Simulation summary

trigonal MgCd2O3 (space group P-3m1); DFT-r2SCAN; vib. entropy (50 K): 9.0 J/(mol K); vib. entropy (100 K): 35.4 J/(mol K); vib. entropy (200 K): 93.6 J/(mol K); vib. entropy (298 K): 140.4 J/(mol K); vib. entropy (600 K): 236.4 J/(mol K); vib. entropy (1000 K): 310.8 J/(mol K)
rhombohedral La2PS (space group R-3m); r²SCAN+rVV10; E_above_hull: 0.0 meV atom⁻¹; E_coh per atom: 5.97 eV per atom; D(E_F): 0.36 per eV per atom; bare linear specific-heat coefficient γ_b: 3.44 mJ/(mol K²); calculated density: 5.35 g/cm3
ZrNiAl-type LaPdSn; DFT-r2SCAN; Cv (T = 50 K): 38.4 J/(mol K); Cv (T = 100 K): 61.8 J/(mol K); Cv (T = 200 K): 71.1 J/(mol K); Cv (T = 298 K): 73.2 J/(mol K); Cv (T = 600 K): 74.4 J/(mol K); Cv (T = 1000 K): 74.7 J/(mol K)
monoclinic Ag3F8 (space group P21/c); DFT-r2SCAN; vib. entropy (50 K): 38 J/(mol K); vib. entropy (100 K): 103 J/(mol K); vib. entropy (200 K): 219 J/(mol K); vib. entropy (298 K): 306 J/(mol K); vib. entropy (600 K): 482 J/(mol K); vib. entropy (1000 K): 618 J/(mol K)
zinc-blende BePo (space group F-43m); r²SCAN, quasi-harmonic to first order, at constant pressure, with the electrons' part, if any; constant-pressure heat capacity C_p at room temperature computed with the r2SCAN functional: 43.2 J/(mol K)
monoclinic Zr3CoNi (space group C2/m); DFT-r2SCAN; E_above_hull: 120 meV atom⁻¹; E_coh per atom: 5.48 eV per atom; D(E_F): 0.82 per eV per atom; bare linear specific-heat coefficient γ_b: 9.65 mJ/(mol K²); calculated density: 7.31 g/cm3
monoclinic InSbTe4 (space group C2/m); r²SCAN+rVV10; E_above_hull: 89 meV atom⁻¹; E_coh per atom: 2.72 eV per atom; D(E_F): 0.45 per eV per atom; bare linear specific-heat coefficient γ_b: 6.30 mJ/(mol K²); calculated density: 6.65 g/cm3; energy of formation including the spin-orbit interaction: -0.146 eV per atom
hexagonal LaAl3Si2 (space group P6/mmm); DFT-r2SCAN; E_above_hull: 122 meV atom⁻¹; E_coh per atom: 4.27 eV per atom; D(E_F): 0.47 per eV per atom; bare linear specific-heat coefficient γ_b: 6.72 mJ/(mol K²); calculated density: 4.06 g/cm3
SmMo6S8 (space group R-3); DFT-r2SCAN; E_above_hull: 0.0 meV atom⁻¹; D(E_F): 0.38 per eV per atom; bare linear specific-heat coefficient γ_b: 13.5 mJ/(mol K²); calculated density: 5.91 g/cm3
CaCuO2 (space group Cmcm); DFT-r2SCAN; vib. entropy (100 K): 19.6 J/(mol K); vib. entropy (200 K): 56.0 J/(mol K); vib. entropy (298 K): 86.0 J/(mol K); vib. entropy (600 K): 148.4 J/(mol K); vib. entropy (1000 K): 197.6 J/(mol K)
cubic Co21Sn2B6 (space group Fm-3m); DFT-r2SCAN; Cv (T = 50 K): 99 J/(mol K); Cv (T = 100 K): 316 J/(mol K); Cv (T = 200 K): 536 J/(mol K); Cv (T = 298 K): 621 J/(mol K); Cv (T = 600 K): 693 J/(mol K); Cv (T = 1000 K): 713 J/(mol K)
Na3Cd2SbO6 (space group C2/m); DFT-r2SCAN; Cv (T = 50 K): 42 J/(mol K); Cv (T = 100 K): 113 J/(mol K); Cv (T = 200 K): 205 J/(mol K); Cv (T = 298 K): 247 J/(mol K); Cv (T = 600 K): 284 J/(mol K); Cv (T = 1000 K): 294 J/(mol K)